Calculated properties

MgTe (space group #216), V_Mg
functional: r2SCAN+rVV10 with HSE06 band edges
(-1/-2) double acceptor level above the valence band: 1.81 eV
(-1/-2) double acceptor level below the conduction band: 1.52 eV